r2SCAN predicts that a random alloy of SrZr0.5Sn0.5O3 (space group I4/mcm) (remark: The cell didn't keep the structure that is given, since the atoms of one kind of site moved 0.34 Å together, so its values are those of a distorted form) has a mean lengths of the given structures bonds (Zr–O) of 2.09 Å and a mean lengths of the given structures bonds (Sn–O) of 2.06 Å.